Simulation summary

a dielectric-dependent hybrid + SOC gives the interface of BaHf$_{0.25}$Sn$_{0.75}$O$_{3}$ with BaZrO$_{3}$ grown on BaSnO$_{3}$(001) an E$_{v}$(BaHf$_{0.25}$Sn$_{0.75}$O$_{3}$) - E$_{v}$(BaZrO$_{3}$) of -0.129 eV, a calculated E$_{g}$(BaHf$_{0.25}$Sn$_{0.75}$O$_{3}$) of 4.58 eV and a calculated E$_{g}$(BaZrO$_{3}$) of 5.26 eV. HSE06 + SOC predicts that the interface of ZnSe$_{0.6875}$Te$_{0.3125}$ with Ge$_{0.875}$Sn$_{0.125}$ grown on AlAs$_{0.8125}$Sb$_{0.1875}$(110) has an E$_{v}$(ZnSe$_{0.6875}$Te$_{0.3125}$) - E$_{v}$(Ge$_{0.875}$Sn$_{0.125}$) of -1.222 eV, a calculated E$_{g}$(ZnSe$_{0.6875}$Te$_{0.3125}$) of 1.869 eV and a calculated E$_{g}$(Ge$_{0.875}$Sn$_{0.125}$) of 0.272 eV. a dielectric-dependent hybrid + SOC predicts that the interface of K$_{0.5}$Ag$_{0.5}$NbO$_{3}$ with KTaO$_{3}$ grown on K$_{0.5}$Ag$_{0.5}$NbO$_{3}$(001) has an E$_{v}$(K$_{0.5}$Ag$_{0.5}$NbO$_{3}$) - E$_{v}$(KTaO$_{3}$) of 0.471 eV, a calculated E$_{g}$(K$_{0.5}$Ag$_{0.5}$NbO$_{3}$) of 2.731 eV and a calculated E$_{g}$(KTaO$_{3}$) of 3.797 eV. a dielectric-dependent hybrid + SOC predicts that the interface of β-Al$_{0.5}$Ga$_{1.5}$O$_{3}$ with β-Al$_{0.25}$In$_{0.5}$Ga$_{1.25}$O$_{3}$ grown on β-Ga$_{2}$O$_{3}$(010) (remark: this method failed a lab check: barrier for holes) has an E$_{v}$(β-Al$_{0.5}$Ga$_{1.5}$O$_{3}$) - E$_{v}$(β-Al$_{0.25}$In$_{0.5}$Ga$_{1.25}$O$_{3}$) of -0.081 eV. a dielectric-dependent hybrid + SOC predicts that the interface of PbHf$_{0.25}$Sn$_{0.75}$O$_{3}$ with BaTi$_{0.25}$Ge$_{0.75}$O$_{3}$ grown on GdScO$_{3}$(001) has an E$_{v}$(PbHf$_{0.25}$Sn$_{0.75}$O$_{3}$) - E$_{v}$(BaTi$_{0.25}$Ge$_{0.75}$O$_{3}$) of 0.536 eV, a calculated E$_{g}$(PbHf$_{0.25}$Sn$_{0.75}$O$_{3}$) of 3.287 eV and a calculated E$_{g}$(BaTi$_{0.25}$Ge$_{0.75}$O$_{3}$) of 3.167 eV. HSE06 + SOC gives the interface of Ge$_{0.96875}$Sn$_{0.03125}$ with AlAs$_{0.5625}$P$_{0.4375}$ grown on Ge(110) an E$_{v}$(Ge$_{0.96875}$Sn$_{0.03125}$) - E$_{v}$(AlAs$_{0.5625}$P$_{0.4375}$) of 1.476 eV, a calculated E$_{g}$(Ge$_{0.96875}$Sn$_{0.03125}$) of 0.579 eV and a calculated E$_{g}$(AlAs$_{0.5625}$P$_{0.4375}$) of 1.990 eV. a dielectric-dependent hybrid + SOC predicts that the interface of BaZr$_{0.5}$Sn$_{0.5}$O$_{3}$ with SrZr$_{0.75}$Hf$_{0.25}$O$_{3}$ grown on LaInO$_{3}$(001) has an E$_{v}$(BaZr$_{0.5}$Sn$_{0.5}$O$_{3}$) - E$_{v}$(SrZr$_{0.75}$Hf$_{0.25}$O$_{3}$) of 0.010 eV, a calculated E$_{g}$(BaZr$_{0.5}$Sn$_{0.5}$O$_{3}$) of 6.595 eV and a calculated E$_{g}$(SrZr$_{0.75}$Hf$_{0.25}$O$_{3}$) of 6.009 eV. HSE06 + SOC gives In0.4375Al0.5625P/GaAs0.75P0.25 on GaAs(001) an E$_{v}$(In$_{0.4375}$Al$_{0.5625}$P) - E$_{v}$(GaAs$_{0.75}$P$_{0.25}$) of -0.733 eV, a calculated E$_{g}$(In$_{0.4375}$Al$_{0.5625}$P) of 2.177 eV and a calculated E$_{g}$(GaAs$_{0.75}$P$_{0.25}$) of 1.506 eV. HSE06 + SOC predicts that the interface of GaN with Al$_{0.1875}$Ga$_{0.8125}$N grown on GaN(0001) (remark: this method failed a lab check: barrier for holes) has an E$_{v}$(GaN) - E$_{v}$(Al$_{0.1875}$Ga$_{0.8125}$N) of 0.148 eV. a dielectric-dependent hybrid + SOC predicts that β-AlGaO3/β-Al0.5Ga1.5O3 on β-AlGaO3(−201) (remark: this method failed a lab check: barrier for holes) has an E$_{v}$(β-AlGaO$_{3}$) - E$_{v}$(β-Al$_{0.5}$Ga$_{1.5}$O$_{3}$) of -0.167 eV. a dielectric-dependent hybrid + SOC gives the interface of β-Al$_{0.75}$In$_{0.25}$GaO$_{3}$ with β-Al$_{1.25}$In$_{0.25}$Ga$_{0.5}$O$_{3}$ grown on β-Al$_{1.25}$In$_{0.25}$Ga$_{0.5}$O$_{3}$(010) (remark: this method failed a lab check: barrier for holes) an E$_{v}$(β-Al$_{0.75}$In$_{0.25}$GaO$_{3}$) - E$_{v}$(β-Al$_{1.25}$In$_{0.25}$Ga$_{0.5}$O$_{3}$) of 0.171 eV. HSE06 + SOC gives the interface of In$_{0.125}$Al$_{0.875}$N with Al$_{0.75}$Ga$_{0.25}$N grown on AlN(0001) (remark: this method failed a lab check: barrier for holes) an E$_{v}$(In$_{0.125}$Al$_{0.875}$N) - E$_{v}$(Al$_{0.75}$Ga$_{0.25}$N) of 0.213 eV. a dielectric-dependent hybrid + SOC gives the interface of AgTaO$_{3}$ with SrGeO$_{3}$ grown on SrTiO$_{3}$(001) an E$_{v}$(AgTaO$_{3}$) - E$_{v}$(SrGeO$_{3}$) of 0.414 eV, a calculated E$_{g}$(AgTaO$_{3}$) of 3.285 eV and a calculated E$_{g}$(SrGeO$_{3}$) of 2.206 eV. HSE06 + SOC gives the interface of Al$_{0.25}$Ga$_{0.75}$N with GaN grown on GaN(10$\bar{1}$0) (remark: this method failed a lab check: barrier for holes) an E$_{v}$(Al$_{0.25}$Ga$_{0.75}$N) - E$_{v}$(GaN) of -0.158 eV. HSE06 + SOC predicts that the interface of AlAs$_{0.6875}$P$_{0.3125}$ with MgS$_{0.875}$Te$_{0.125}$ grown on Ge(110) has an E$_{v}$(AlAs$_{0.6875}$P$_{0.3125}$) - E$_{v}$(MgS$_{0.875}$Te$_{0.125}$) of 1.204 eV, a calculated E$_{g}$(AlAs$_{0.6875}$P$_{0.3125}$) of 1.984 eV and a calculated E$_{g}$(MgS$_{0.875}$Te$_{0.125}$) of 3.439 eV. a dielectric-dependent hybrid + SOC gives the interface of Ba$_{0.5}$Sr$_{0.5}$GeO$_{3}$ with YGaO$_{3}$ grown on SrTiO$_{3}$(001) an E$_{v}$(Ba$_{0.5}$Sr$_{0.5}$GeO$_{3}$) - E$_{v}$(YGaO$_{3}$) of 0.322 eV, a calculated E$_{g}$(Ba$_{0.5}$Sr$_{0.5}$GeO$_{3}$) of 1.416 eV and a calculated E$_{g}$(YGaO$_{3}$) of 5.972 eV. HSE06 + SOC predicts that the interface of In$_{0.0625}$Al$_{0.5625}$Ga$_{0.375}$As with In$_{0.4375}$Al$_{0.25}$Ga$_{0.3125}$P grown on GaAs(001) has an E$_{v}$(In$_{0.0625}$Al$_{0.5625}$Ga$_{0.375}$As) - E$_{v}$(In$_{0.4375}$Al$_{0.25}$Ga$_{0.3125}$P) of 0.345 eV, a calculated E$_{g}$(In$_{0.0625}$Al$_{0.5625}$Ga$_{0.375}$As) of 1.915 eV and a calculated E$_{g}$(In$_{0.4375}$Al$_{0.25}$Ga$_{0.3125}$P) of 2.169 eV. a dielectric-dependent hybrid + SOC predicts that the interface of β-AlGaO$_{3}$ with β-Al$_{1.5}$In$_{0.5}$O$_{3}$ grown on β-AlGaO$_{3}$(001) (remark: this method failed a lab check: barrier for holes) has an E$_{v}$(β-AlGaO$_{3}$) - E$_{v}$(β-Al$_{1.5}$In$_{0.5}$O$_{3}$) of 0.015 eV. a dielectric-dependent hybrid + SOC predicts that the interface of β-Al$_{0.25}$Ga$_{1.75}$O$_{3}$ with β-Al$_{0.75}$In$_{0.25}$GaO$_{3}$ grown on β-Al$_{0.75}$Ga$_{1.25}$O$_{3}$(001) (remark: this method failed a lab check: barrier for holes) has an E$_{v}$(β-Al$_{0.25}$Ga$_{1.75}$O$_{3}$) - E$_{v}$(β-Al$_{0.75}$In$_{0.25}$GaO$_{3}$) of 0.00131 eV. HSE06 + SOC gives the interface of Ge with Al$_{0.1875}$Ga$_{0.8125}$P$_{0.5}$Sb$_{0.5}$ grown on Ge(110) an E$_{v}$(Ge) - E$_{v}$(Al$_{0.1875}$Ga$_{0.8125}$P$_{0.5}$Sb$_{0.5}$) of 0.318 eV, a calculated E$_{g}$(Ge) of 0.716 eV and a calculated E$_{g}$(Al$_{0.1875}$Ga$_{0.8125}$P$_{0.5}$Sb$_{0.5}$) of 1.050 eV. a dielectric-dependent hybrid + SOC predicts that the interface of LaLuO$_{3}$ with Ba$_{0.5}$Sr$_{0.5}$Zr$_{0.75}$Sn$_{0.25}$O$_{3}$ grown on Ba$_{0.5}$Sr$_{0.5}$Zr$_{0.75}$Sn$_{0.25}$O$_{3}$(001) has an E$_{v}$(LaLuO$_{3}$) - E$_{v}$(Ba$_{0.5}$Sr$_{0.5}$Zr$_{0.75}$Sn$_{0.25}$O$_{3}$) of 0.836 eV, a calculated E$_{g}$(LaLuO$_{3}$) of 6.606 eV and a calculated E$_{g}$(Ba$_{0.5}$Sr$_{0.5}$Zr$_{0.75}$Sn$_{0.25}$O$_{3}$) of 5.932 eV. a dielectric-dependent hybrid + SOC gives YSc0.25In0.75O3/LaAl0.25Sc0.75O3 on SrTiO3(001) an E$_{v}$(YSc$_{0.25}$In$_{0.75}$O$_{3}$) - E$_{v}$(LaAl$_{0.25}$Sc$_{0.75}$O$_{3}$) of 0.079 eV, a calculated E$_{g}$(YSc$_{0.25}$In$_{0.75}$O$_{3}$) of 5.513 eV and a calculated E$_{g}$(LaAl$_{0.25}$Sc$_{0.75}$O$_{3}$) of 6.288 eV. HSE06 + SOC predicts that the interface of Ge$_{0.90625}$Sn$_{0.09375}$ with GaAs grown on GaAs(110) has an E$_{v}$(Ge$_{0.90625}$Sn$_{0.09375}$) - E$_{v}$(GaAs) of 0.793 eV, a calculated E$_{g}$(Ge$_{0.90625}$Sn$_{0.09375}$) of 0.366 eV and a calculated E$_{g}$(GaAs) of 1.304 eV. a dielectric-dependent hybrid + SOC predicts that Ba0.5Ca0.5ZrO3/La0.5Bi0.5In0.5Y0.5O3 on La0.5Bi0.5In0.5Y0.5O3(001) has an E$_{v}$(Ba$_{0.5}$Ca$_{0.5}$ZrO$_{3}$) - E$_{v}$(La$_{0.5}$Bi$_{0.5}$In$_{0.5}$Y$_{0.5}$O$_{3}$) of -1.04 eV, a calculated E$_{g}$(Ba$_{0.5}$Ca$_{0.5}$ZrO$_{3}$) of 5.54 eV and a calculated E$_{g}$(La$_{0.5}$Bi$_{0.5}$In$_{0.5}$Y$_{0.5}$O$_{3}$) of 4.21 eV.